Calculated properties

We ran r2SCAN+rVV10 on hexagonal Ce3Au2Sb3 [No. 194] and found that its unit cell volume is 446.2 Å³ and its number of formula units Z is 2.
We ran DFT (LDA) on trigonal Th2NSbO [No. 156] and found that its cell volume is 103.5 Å³ and its number of atoms in the cell is 5.
We ran DFT-PBEsol on orthorhombic Ni5PdGe3 [No. 38] and found that its unit cell volume (18 atoms) is 219.4 Å³.
We ran hybrid DFT (HSE06) on monoclinic AlTa2W8 [No. 12] and found that its unit-cell volume is 354.2 Å³ and its number of atoms in the cell is 22.
We ran GFN1-xTB (tight binding) on monoclinic AlGaAs2 [No. 8] and found that its unit cell volume (8 atoms) is 182.5 Å³ and its volume per atom is 22.81 Å³.
When trigonal Cu3TiCl6 [No. 157] is calculated with r2SCAN+U+rVV10, the cell volume is 210.3 Å³, the number of atoms in the cell is 10 and the volume per atom is 21.03 Å³.
When orthorhombic RbCuHfSe3 [No. 63] is calculated with hybrid DFT (HSE06), the unit cell volume is 613.7 Å³ and the number of formula units Z is 4.
We ran hybrid DFT (HSE06) on CdAu2SiO4 [I-4] and found that its cell volume V is 218.4 Å³ and its number of atoms in the cell is 16.
When Cs2CdTcBr6 [Fm-3m] is calculated with DFT (r2SCAN), the volume of the unit cell is 1363 Å³, the number of atoms in the cell is 40 and the volume per atom is 34.07 Å³.
When HfSb [Cmcm] is calculated with DFT (r2SCAN), the conventional cell volume (Z = 4) is 189.7 Å³ and the volume per atom is 23.71 Å³.
We ran DFT (LDA) on cubic Ta3Si [No. 221] and found that its unit-cell volume (4 atoms) is 64.37 Å³ and its volume per atom is 16.09 Å³.
When rhombohedral Ca2NiPt3 [No. 166] is calculated with PET-OMat-S (machine-learned potential), the volume of the unit cell (hexagonal axes) is 324.8 Å³ and the number of atoms in the cell is 18.
We ran DFT (LDA) on cubic Cd4Se3S [No. 221] and found that its volume of the conventional unit cell is 170.5 Å³ and its number of formula units Z is 1.
We ran HSE06+D3 on tetragonal CdAl4Sb4S [No. 82] and found that its unit cell volume is 536.8 Å³, its number of atoms in the cell is 20 and its volume per atom is 26.84 Å³.
We ran BLYP on rhombohedral Mg2PtZn3 [No. 166] and found that its unit-cell volume (hexagonal axes, Z = 3) is 302.8 Å³ and its volume per atom is 16.82 Å³.
We ran SevenNet-l3i5 (machine-learned potential) on monoclinic Ir3Ni3Cu [No. 8] and found that its cell volume is 177.9 Å³, its number of formula units Z is 2 and its volume per atom is 12.71 Å³.
When hexagonal KNi2P [No. 194] is calculated with DFT (r2SCAN), the conventional cell volume is 150.3 Å³, the number of atoms in the cell is 8 and the volume per atom is 18.79 Å³.
We ran DFT-PBE on tetragonal LaBiAl2O6 [No. 125] and found that its volume of the unit cell is 222.3 Å³ and its number of atoms in the cell is 20.
When B3 beryllium sulfide is calculated with DFT (LDA), the volume of the conventional unit cell (8 atoms) is 110.3 Å³.
When In2Si2TeS5 [Cm] is calculated with BEEF-vdW, the volume of the unit cell is 513.7 Å³, the number of formula units Z is 2 and the volume per atom is 25.68 Å³.
When monoclinic V3O7(OH) [No. 11] is calculated with r2SCAN+U, the unit-cell volume (Z = 2) is 275.0 Å³.
We ran MACE-MPA-0 (machine-learned potential) on monoclinic LaYSc2O6 [No. 8] and found that its unit cell volume is 271.8 Å³, its number of atoms in the cell is 20 and its volume per atom is 13.59 Å³.
When monoclinic Ge3Si4C3 [No. 8] is calculated with PET-MAD-S 1.6 (machine-learned potential), the unit-cell volume (20 atoms) is 283.8 Å³.
We ran OFR2 on tetragonal ZnY2ScC [No. 123] and found that its unit cell volume (Z = 1) is 105.3 Å³.